Simulation summary

## Na4MgTeO6 (C2), Mg-on-Na antisite, site 2b at 0 0.16 0.5, in the growth that favours it most
r2SCAN with HSE06 band edges results
remark: further charges may be stable
formation energy in the +1 charge state with the Fermi level at the valence band maximum: -2.77 eV
formation energy in the -1 charge state with the Fermi level at the valence band maximum: 5.85 eV

## KCe2PaO6(O2) (P2/m)
r2SCAN shifted to the HSE06 gap results
n (λ = 589 nm, E at 15° to c): 2.21
RI at 589 nm (along b): 2.28
refractive index at 589 nm in a direction 17° from the a axis: 2.30

## Ta2SiC (P63/mmc)
DFT (r2SCAN) results
shortest Ta–C bond length: 2.20 Å
shortest Ta–Si bond length: 2.64 Å

## ThRu4P12 (Im-3), electrons
r2SCAN+SOC results
remark: The undoped crystal's own electrons and holes change the coefficient by 10 μV/K or more up to 10¹⁹ per cm³ at 300 K, up to 10²⁰ at 600 K and up to 10²⁰ at 900 K, and the second set's often at heavier doping and lower temperature too. Those values, of which some even have their sign reversed, hang on the gap, and on giving electrons and holes the same relaxation time. r2SCAN usually makes a gap too narrow. HSE06 gives these bands a gap of 0.37 eV
thermopower at 900 K for a doping level of 1e+18 cm⁻³: 59 uV/K
thermopower at 900 K for a doping level of 1e+19 cm⁻³: 43 uV/K
thermopower at 900 K for a doping level of 1e+20 cm⁻³: -138 uV/K
thermopower at 900 K for a doping level of 1e+21 cm⁻³: -210 uV/K